[DFT-r2SCAN] CdCo2P2 (space group I4/mmm): lowest optical phonon frequency at Γ (imaginary shown as negative) = 116.3 cm-1
[DFT-r2SCAN] Y4RuIr2 (space group R-3m, #166) (remark: metallic, and in good metals electrons carry most of the heat): Pugh's ductility index (B/G) = 2.68, longitudinal sound velocity = 4.19 km s⁻¹, transverse sound velocity = 2.09 km s⁻¹, average sound speed v_avg = 2.35 km s⁻¹, characteristic Debye temperature Θ = 248 K, minimum lattice thermal conductivity = 0.59 W m⁻¹ K⁻¹
[DFT-r2SCAN] V3FeAs4 (space group Pm, #6): resistivity × MFP, worst axis = 118 ×10⁻¹⁶ Ω m²
[PBEsol+SOC] UIrSi3 (space group I4mm), neutral Si-on-Ir antisite, 25-atom cell (remark: doubtful): average DOS within approximately ±0.4 eV of the Fermi level = 1.203 states/eV per atom, total spin moment per cell = 6.981 Bohr magnetons, maximum site-projected spin moment = 1.421 Bohr magnetons, largest absolute orbital contribution to an atom's magnetic moment = 1.609 Bohr magnetons
[DFT-r2SCAN] HfCuSi2 (space group P4/nmm): root-mean-square displacement of Hf along one axis at 298 K = 0.058 Å, root-mean-square displacement of Cu along one axis at 298 K = 0.074 Å, root-mean-square displacement of Si along one axis at 298 K = 0.071 Å
[DFT-HSE06] Ag2SnCdCl6 (space group R3, #146): ρ_calc = 4.180 g/cm3, mean nearest-neighbor separation = 2.670 Å, a-axis lattice constant = 6.966 Å, lattice constant c = 18.71 Å, mean distance between the tin site and the 6 closest atoms = 2.853 Å
[a hydrogen-like model (on r²SCAN's band mass)] SrNb8O14 (space group Pbam, #55), copper at an interstitial site (Cu_i) (remark: a hydrogen-like estimate): donor ionisation energy (E_C − E_D) = 0.03 eV, deepest defect transition level, from the nearer of the VBM and CBM = 0.03 eV
[DFT-r2SCAN] Sr2Au3In (space group Fmmm, #69): Sr 4d PDOS at E_F (states/eV/Sr atom) = 0.54, Au 5d PDOS at E_F (states/eV/Au atom) = 0.077, In 5s PDOS at E_F (states/eV/In atom) = 0.060, In 5p PDOS at E_F (states/eV/In atom) = 1.33
[r²SCAN+U] CoPtRuO6 (space group P-31c, #163): relative change in magnetic moment per unit volumetric strain, (dM/M)/(dV/V) = 1.32, inverse volume compressibility = 139 GPa
[a photodiode's simulation (drift-diffusion, with HSE06's gap and AMSET on r²SCAN's bands)] BaAgBiSe3 (space group P21/c, #14), wavelength: 355, thickness: 2000, diameter: 50, bias: 3, gap: HSE06, bands: semilocal: photodiode cut-off frequency = 1.13 GHz, quantum efficiency η at λ = 355 nm = 100 %, product of 3 dB bandwidth and QE = 1.13 GHz, photodiode saturation current density = 139.7 A/cm²
[DFT-PBEsol] LaGa4Al (space group Cmcm, #63): average DOS within approximately ±0.4 eV of the Fermi level = 0.448 states/eV per atom
[DFT-r2SCAN] KCaSiO3(OH) (space group P21, #4): DOS effective mass m_d* of the conduction band = 0.51 mₑ, effective density of states at the conduction band edge at room temperature = 9.3e+18 cm⁻³, splitting between the lowest and second-lowest conduction bands = 1.32 eV, hole effective mass = 2.6 mₑ, hole DOS effective mass = 7.0 mₑ, effective valence band density of states (300 K) = 4.7e+20 cm⁻³